DFT results

Within r2SCAN, Bi<sub>2</sub>AuS<sub>3</sub>F (P2<sub>1</sub>/m, monoclinic) (on the lattice of AgBi2S3F) is found to have a median energy of the optical transitions of 3.088 eV. Within r2SCAN, Mg<sub>4</sub>SSe<sub>2</sub>Te (Fmm2, orthorhombic) is found to have a median energy of the optical transitions of 6.553 eV.